Calculated properties

Task: estimate the r²SCAN+D3(BJ) result for the (101) surface of Rb4SSe (P4/mmm) (13.5 Å film).
Answer: surface energy 0.23 J/m²

Task: estimate the DFT-r2SCAN result for WCoPt (Imm2) (+2% uniaxial strain along [010]).
Answer: lattice constant a 2.686 angstrom, b-axis length 3.777 angstrom, length of lattice vector c 8.102 angstrom, density 17.69 g cm⁻³, mean nearest-neighbour (NN) spacing 2.625 angstrom and minimum first-shell distance around Pt 2.623 angstrom

Q: What does r²SCAN+rVV10 give for hexagonal NbN(10-10) on an InSe(0001) [P6_3/mmc] substrate (remark: this method failed a lab check: work of separation)?
A: The work per unit area to separate the interface into two free surfaces is 0.31 J/m².

Task: estimate the RPA, on RPBE's structures result for the (110) surface of B2 RhGa (Pm-3m) (sites: 1).
Answer: hydrogen adsorption energy in the random phase approximation -0.19 eV

Q: What does r²SCAN+rVV10 give for Ca2Ta2O7(100) on a Cu2ZnSnS4(001) substrate?
A: The work per unit area to separate the interface into two free surfaces is 1.91 J/m², the shortest nearest-neighbour distance across the interface is 1.92 angstrom and the interfacial dipole energy is 0.0112 eV.

Task: estimate the DFT-r2SCAN result for BeFeSi (P6_3/mmc).
Answer: formation energy per atom -0.03 eV atom⁻¹

Q: What does r²SCAN0+SOC give for AlLuO6Y2 (R-3) ((10-10) plane strained biaxially by +1%)?
A: The calculated energy band gap is 6.97 eV.

Task: estimate the r²SCAN with HSE06 band edges result for N replacing O (N_O) in aluminum orthovanadate (C2/m) (most favourable growth environment for this defect, position 4i, (x, y, z) = (0.14, 0, 0.01)) (remark: further charges may be stable).
Answer: formation energy E_f of the defect with charge +2 for a Fermi level at the top of the valence band 0.33 eV, formation energy E_f of the defect with charge +1 for a Fermi level at the top of the valence band 2.29 eV, formation energy E_f of the defect with charge 0 for a Fermi level at the top of the valence band 4.04 eV and formation energy E_f of the defect with charge -1 for a Fermi level at the top of the valence band 5.93 eV

Task: estimate the DFT-r2SCAN result for AuCuNiZn (Pmmm).
Answer: absolute value of eQV_zz/h at the copper nucleus 13.4 MHz, maximum copper nuclear quadrupole resonance (NQR) frequency 6.72 MHz, principal component of the electric field gradient at the zinc site -1.17 ×10²¹ V/m², EFG asymmetry parameter η at the Zn site 0.69, absolute value of eQV_zz/h at the zinc nucleus 3.44 MHz and maximum zinc nuclear quadrupole resonance (NQR) frequency 0.957 MHz

Task: estimate the LAK result for Au3NaS4Ti (P-43m).
Answer: hole effective mass (harmonic mean over directions) 0.522 m₀

Q: What does DFT-r2SCAN give for a C2N3Sc8(111) slab (C2/m)?
A: The surface energy is 1.50 J/m².

Task: estimate the DFT-PBEsol result for Ba3In2O4S2 (I4/mmm).
Answer: formation energy per atom -1.99 eV atom⁻¹

Q: What does DFT-PBEsol give for BaPb3S4 (Cmmm)?
A: The lowest zone-center optical phonon frequency (negative if imaginary) is -43.25 cm^-1.

Task: estimate the r²SCAN+SOC result for electrons in Ba5N6Ti2 (P-1).
Answer: thermopower at 900 K for a doping level of 1e+18 cm⁻³ -650 μV K⁻¹, thermopower at 900 K for a doping level of 1e+19 cm⁻³ -452 μV K⁻¹, thermopower at 900 K for a doping level of 1e+20 cm⁻³ -258 μV K⁻¹ and thermopower at 900 K for a doping level of 1e+21 cm⁻³ -94 μV K⁻¹

Task: estimate the r²SCAN+U+rVV10 result for Br2Cl6Ga2V (P-3).
Answer: mean V spin magnetic moment including the spin polarization it induces 3 μB

Q: What does r²SCAN with HSE06 band edges give for As on Cr's site in CaCrO4 (I41/amd) (remark: further charges may be stable)?
A: The E_ZPL (electron capture, initial charge 0) is 1.81 eV, the Franck–Condon relaxation energy on electron trapping by the 0 charge state is 0.94 eV, the average phonon energy for electron capture in charge state 0 is 55 meV, the lower bound on the electron–phonon coupling strength (Huang–Rhys S) for electron capture at defect charge 0 is 17.0, the classical barrier height Eb for radiationless electron capture at defect charge 0 is 0.20 eV and the Eem (radiative e⁻ capture, initial charge 0) is 0.88 eV.